Compound  Symmetry  Functional  Result
Mn9Zr2Sc  C2, no. 5  r2SCAN meta-GGA  Fermi-level DOS projected onto Sc 3d orbitals (per eV per Sc atom) 0.45; Fermi-level DOS projected onto Zr 4d orbitals (per eV per Zr atom) 0.95; Fermi-level DOS projected onto Mn 3d orbitals (per eV per Mn atom) 0.44
HfFe6Al6  Immm  r2SCAN meta-GGA  Fermi-level DOS projected onto Hf 5d orbitals (per eV per Hf atom) 0.52; Fermi-level DOS projected onto Fe 3d orbitals (per eV per Fe atom) 0.60; Fermi-level DOS projected onto Al 3p orbitals (per eV per Al atom) 0.15
Rh2Sr3Sb3  Cmcm, no. 63  r²SCAN+rVV10  Fermi-level DOS projected onto Sr 4d orbitals (per eV per Sr atom) 0.38; Fermi-level DOS projected onto Rh 4d orbitals (per eV per Rh atom) 0.84; Fermi-level DOS projected onto Sb 5s orbitals (per eV per Sb atom) 0.031; Fermi-level DOS projected onto Sb 5p orbitals (per eV per Sb atom) 0.47
AlNiLu  P-62m, no. 189  r2SCAN meta-GGA  Fermi-level DOS projected onto Lu 5d orbitals (per eV per Lu atom) 0.72; Fermi-level DOS projected onto Lu 4f orbitals (per eV per Lu atom) 0.006; Fermi-level DOS projected onto Ni 3d orbitals (per eV per Ni atom) 0.46; Fermi-level DOS projected onto Al 3p orbitals (per eV per Al atom) 0.56
Zn2NiHf  Cmcm, no. 63  r2SCAN meta-GGA  Fermi-level DOS projected onto Hf 5d orbitals (per eV per Hf atom) 0.67; Fermi-level DOS projected onto Ni 3d orbitals (per eV per Ni atom) 0.38; Fermi-level DOS projected onto Zn 3d orbitals (per eV per Zn atom) 0.010
Nb6IrGa  Pm-3  r2SCAN meta-GGA  Fermi-level DOS projected onto Nb 4d orbitals (per eV per Nb atom) 0.91; Fermi-level DOS projected onto Ir 5d orbitals (per eV per Ir atom) 0.31; Fermi-level DOS projected onto Ga 4s orbitals (per eV per Ga atom) 0.044; Fermi-level DOS projected onto Ga 4p orbitals (per eV per Ga atom) 0.16
GaZn2Au  P21/m, no. 11  r2SCAN meta-GGA  Fermi-level DOS projected onto Au 5d orbitals (per eV per Au atom) 0.057; Fermi-level DOS projected onto Zn 3d orbitals (per eV per Zn atom) 0.006; Fermi-level DOS projected onto Ga 4s orbitals (per eV per Ga atom) 0.072; Fermi-level DOS projected onto Ga 4p orbitals (per eV per Ga atom) 0.33
CrW2  I4/mmm, no. 139  r2SCAN meta-GGA  Fermi-level DOS projected onto W 5d orbitals (per eV per W atom) 0.37; Fermi-level DOS projected onto Cr 3d orbitals (per eV per Cr atom) 0.51
Sn2Ag4Se5  R-3m, no. 166  r²SCAN+rVV10  Fermi-level DOS projected onto Ag 4d orbitals (per eV per Ag atom) 0.25; Fermi-level DOS projected onto Sn 5s orbitals (per eV per Sn atom) 0.27; Fermi-level DOS projected onto Sn 5p orbitals (per eV per Sn atom) 0.071; Fermi-level DOS projected onto Se 4p orbitals (per eV per Se atom) 0.70
Ti2RbCl8  P-1, no. 2  r²SCAN+U+rVV10  Fermi-level DOS projected onto Ti 3d orbitals (per eV per Ti atom) 3.85; Fermi-level DOS projected onto Cl 3p orbitals (per eV per Cl atom) 0.29
Sn3In8Ag2  C2/m, no. 12  r2SCAN meta-GGA  Fermi-level DOS projected onto Ag 4d orbitals (per eV per Ag atom) 0.039; Fermi-level DOS projected onto In 5s orbitals (per eV per In atom) 0.10; Fermi-level DOS projected onto In 5p orbitals (per eV per In atom) 0.30; Fermi-level DOS projected onto Sn 5s orbitals (per eV per Sn atom) 0.065; Fermi-level DOS projected onto Sn 5p orbitals (per eV per Sn atom) 0.35
In5Au4Ca  C2/m, no. 12  r2SCAN meta-GGA  Fermi-level DOS projected onto Ca 3d orbitals (per eV per Ca atom) 0.31; Fermi-level DOS projected onto Au 5d orbitals (per eV per Au atom) 0.083; Fermi-level DOS projected onto In 5s orbitals (per eV per In atom) 0.13; Fermi-level DOS projected onto In 5p orbitals (per eV per In atom) 0.37